BaZnCr$_{2}$O$_{8}$ in R$\bar{3}$, #148, calculated at 600 K
functional: r²SCAN
frequency below which heat is carried in 100 nm grains (50%): 53 cm-1
frequency below which heat is carried in 100 nm grains (90%): 210 cm-1